DFT (r2SCAN) gives Ce$_{7}$BiO$_{16}$ (#225) a cell volume V (96 atoms) of 1289 Å³.
r2SCAN+rVV10 predicts that RbAuS2 (P4/mbm) has a cell volume V of 207.5 Å³ and a number of formula units Z of 2.
rVV10 predicts that ordered CaI$_{1.25}$Cl$_{0.75}$ (#8) has a cell volume V of 861.4 Å³, a number of atoms in the cell of 24 and a volume per atom of 35.89 Å³.
DFT (r2SCAN) gives Ho3Pt (Pnma) a cell volume V (16 atoms) of 428.8 Å³.
DFT (r2SCAN) gives Li$_{2}$SrO$_{2}$ (#62) a cell volume V of 220.6 Å³, a number of formula units Z of 4 and a volume per atom of 11.03 Å³.
PET-OMAD-S (machine-learned potential) predicts that InGa$_{4}$P$_{2}$As$_{3}$ (#44) has a cell volume V of 453.3 Å³, a number of formula units Z of 2 and a volume per atom of 22.66 Å³.
DFT (r2SCAN) predicts that Lu$_{8}$CuGe$_{3}$O$_{20}$ (#1) has a cell volume V (32 atoms) of 425.0 Å³.
HISS gives Hf2Se (P63/mmc) a cell volume V (6 atoms) of 124.5 Å³ and a volume per atom of 20.74 Å³.
DFT-PBEsol gives HfTi$_{2}$C$_{4}$ (#71) a cell volume V of 129.8 Å³ and a number of atoms in the cell of 14.
DFT (r2SCAN) gives CuSbSe (#60) a cell volume V of 1786 Å³, a number of atoms in the cell of 72 and a volume per atom of 24.80 Å³.
DFT (r2SCAN) gives CuO (Cccm) a cell volume V of 234.2 Å³ and a number of formula units Z of 12.
DFT (r2SCAN) gives Cu$_{3}$Zr$_{8}$N$_{12}$ (#166) a cell volume V (hexagonal axes, Z = 3) of 950.8 Å³.